Computed values

We ran r2SCAN on the monoclinic SrZrSi₂O₇ (010) surface (P2₁/c) (top layer SrZr, then O) and found that its calculated band gap energy at the crystal face is 3.11 eV. We ran r2SCAN+U on the monoclinic BaMn₃(P₂O₇)₂ (010) surface (P2₁/c) (top layer O (out of MnO₃), then PO, O, MnO₂ (out of MnO₃) and O) and found that its calculated band gap energy at the crystal face is 3.58 eV. We ran r2SCAN on the rhombohedral AuCrS₂ (101̄1) surface (R3̄m) (top layer a half layer of Cr, then S) and found that its calculated band gap energy at the crystal face is 0.47 eV. We ran r2SCAN on the tetragonal CaPdF₄ (112) surface (I4/mcm) (top layer F, then 2 F) and found that its calculated band gap energy at the crystal face is 0.29 eV. We ran r2SCAN+U on the (100) surface of Cr2SnTeO8 (Cmmm) (ending in 2 O over Cr2SnTeO4) and found that its calculated band gap energy at the crystal face is 1.02 eV. We ran r2SCAN on the trigonal K₃HoV₂O₈ (011̄2) surface (P3̄m1) (top layer O, then KO) (remark: 4f levels left out) and found that its calculated band gap energy at the crystal face is 3.33 eV. When the monoclinic YP₃O₉ (101̄) surface (P2₁/m) (top layer 2 O, then 2 O (out of P₂O₂), O, 2 P (out of P₂O₂), PO, 2 O and 2 O) is calculated with r2SCAN, the calculated band gap energy at the crystal face is 2.80 eV. We ran r2SCAN on the triclinic Gd₂Cu(SO₄)₂(TeO₃)₂ (001) surface (P1̄) (top layer Gd, then O) and found that its calculated band gap energy at the crystal face is 1.43 eV. When the monoclinic Ag₂HgSnSe₂S₂ (100) surface (C2) (top layer Ag, then Se) is calculated with r2SCAN+rVV10, the calculated band gap energy at the crystal face is 0.20 eV. We ran r2SCAN+rVV10 on the rocksalt PbSe (100) surface (top layer PbSe, then PbSe) and found that its calculated band gap energy at the crystal face is 0.57 eV. We ran r2SCAN+rVV10 on the triclinic C₁₂H₁₂Br₂N₂Zn (012̄) surface (P1̄) (top layer Br, then H) and found that its calculated band gap energy at the crystal face is 3.49 eV. We ran r2SCAN on the brannerite-type MgV₂O₆ (001) surface (top layer O, then V) and found that its calculated band gap energy at the crystal face is 3.00 eV. When the tetragonal Bi₂O₂Te (001) surface (I4/mmm) (top layer a half layer of Te, then Bi) is calculated with r2SCAN, the calculated band gap energy at the crystal face is 0.13 eV. We ran r2SCAN on the monoclinic PbZr₃O₇ (101) surface (P2₁/m) (top layer O, then PbZr) and found that its calculated band gap energy at the crystal face is 3.17 eV. When the orthorhombic Mg₂SiSe₄ (011) surface (Pnma) (top layer a half layer of MgSe₂, then Mg) is calculated with r2SCAN, the calculated band gap energy at the crystal face is 1.87 eV. We ran r2SCAN+rVV10 on the rhombohedral HgCd₄S₅ (112̄0) surface (R3m) (top layer HgCd₄S₅, then HgCd₄S₅) and found that its calculated band gap energy at the crystal face is 0.92 eV. We ran r2SCAN on the triclinic Y₂As₄O₉ (010) surface (P1̄) (top layer O, then Y) and found that its calculated band gap energy at the crystal face is 3.02 eV. We ran r2SCAN on the hexagonal SrRu₂O₆ (0001) surface (P6₃/mcm) (top layer a half layer of Sr, then 3 O) and found that its calculated band gap energy at the crystal face is 0.90 eV. We ran r2SCAN+rVV10 on the monoclinic AuGa₅Te₈ (100) surface (C2) (top layer a half layer of Te, then Ga) and found that its calculated band gap energy at the crystal face is 0.22 eV. When the orthorhombic SrLaCuSe₃ (010) surface (Cmcm) (top layer a half layer of Sr, then 2 Se) is calculated with r2SCAN+rVV10, the calculated band gap energy at the crystal face is 1.27 eV.